Calculated properties

FePb<sub>2</sub> (space group Fmmm)
functional: DFT (LDA)
magnetic moment: 0.00 μB/formula unit

NO<sub>2</sub>SmTi (space group Pc)
functional: DFT-r2SCAN
remark: 4f moments left out
magnetic moment: 0.00 μB/formula unit

B2 HfIr (space group Pm-3m)
functional: DFT-r2SCAN
magnetic moment: 0.00 μB/formula unit

Hg6Al(BF4)As2Te2F4 (space group P3m1)
functional: r²SCAN+rVV10
magnetic moment: 0.00 μB/formula unit

Ti3Sn11O7 (space group P21)
functional: DFT-r2SCAN
magnetic moment: 0.00 μB/formula unit

Cu2FeSnSe4 (space group I-42m)
functional: AM05
magnetic moment: 0.00 μB/formula unit

BiCaLa (space group I4/mmm)
functional: DFT-r2SCAN
magnetic moment: 0.00 μB/formula unit

LiO<sub>8</sub>SbTiW (space group P-42<sub>1</sub>m)
functional: DFT-r2SCAN
magnetic moment: 0.00 μB/formula unit

InMn<sub>3</sub>Pd<sub>4</sub> (space group I4/mmm)
functional: DFT-r2SCAN
remark: not the ground state
magnetic moment: 13.72 μB/formula unit

B<sub>2</sub>F<sub>10</sub>Fe<sub>5</sub>N<sub>2</sub> (space group P2<sub>1</sub>)
functional: r²SCAN+U
magnetic moment: 0.00 μB/formula unit

GeN<sub>2</sub>Zn (space group Pmc2<sub>1</sub>)
functional: DFT-r2SCAN
magnetic moment: 0.00 μB/formula unit

F<sub>4</sub>MnZn (space group I4<sub>1</sub>md)
functional: DFT-r2SCAN
magnetic moment: 0.00 μB/formula unit

BeLi<sub>4</sub>O<sub>3</sub> (space group C222<sub>1</sub>)
functional: DFT-PBE
magnetic moment: 0.00 μB/formula unit

NaO<sub>5</sub>Pb<sub>3</sub>Pm (space group P-1)
functional: DFT-r2SCAN
remark: 4f moments left out
magnetic moment: 0.00 μB/formula unit

Mn<sub>4</sub>SiV<sub>3</sub> (space group R-3m)
functional: MVS
remark: doubtful
magnetic moment: 3.81 μB/formula unit

BaFe2O4 (space group R3)
functional: r²SCAN+U
magnetic moment: 0.00 μB/formula unit

AsIn<sub>3</sub>Te<sub>3</sub> (space group Cm)
functional: r²SCAN+rVV10
magnetic moment: 0.00 μB/formula unit

Mg7CuZn16As16 (space group C2/m)
functional: B3LYP
magnetic moment: 0.00 μB/formula unit

CsF<sub>6</sub>Ta (space group F-43m)
functional: DFT-r2SCAN
magnetic moment: 0.00 μB/formula unit

Fe<sub>3</sub>O<sub>6</sub>Ti (space group Pna2<sub>1</sub>)
functional: r²SCAN+U
magnetic moment: 0.00 μB/formula unit

PdSi<sub>2</sub> (space group Fm-3m)
functional: DFT-r2SCAN
magnetic moment: 0.00 μB/formula unit

CoCrRb<sub>2</sub>S<sub>4</sub> (space group Fddd)
functional: r²SCAN+rVV10
magnetic moment: 1.00 μB/formula unit

Li<sub>2</sub>O<sub>6</sub>OsRu (space group R3)
functional: DFT-r2SCAN
magnetic moment: 0.00 μB/formula unit

IrAg8 (space group I4/mmm)
functional: DFT-r2SCAN
magnetic moment: 0.00 μB/formula unit

AsBi<sub>3</sub>Te<sub>3</sub> (space group P2<sub>1</sub>/m)
functional: r²SCAN+D4
magnetic moment: 0.00 μB/formula unit

Li<sub>2</sub>NiO<sub>4</sub>Ti (space group P2/m)
functional: r²SCAN+U
magnetic moment: 0.00 μB/formula unit

Ni<sub>3</sub>Si<sub>2</sub>Ta<sub>4</sub> (space group P-62m)
functional: DFT-r2SCAN
magnetic moment: 0.00 μB/formula unit

Ba<sub>2</sub>O<sub>11</sub>P<sub>2</sub>SeZn<sub>2</sub> (space group P2<sub>1</sub>/c)
functional: DFT-r2SCAN
magnetic moment: 0.00 μB/formula unit

RbAgCo2Cl6 (space group C2/c)
functional: r²SCAN+U+rVV10
magnetic moment: 0.00 μB/formula unit

InS<sub>4</sub>Sc<sub>2</sub> (space group Fd-3m)
functional: DFT-r2SCAN
magnetic moment: 0.00 μB/formula unit

MoSe<sub>2</sub> (space group Pa-3)
functional: SCAN
remark: another spin order may be lower
magnetic moment: 2.02 μB/formula unit

GeIn<sub>2</sub>NiO<sub>6</sub> (space group P-3c1)
functional: r²SCAN+U
magnetic moment: 0.00 μB/formula unit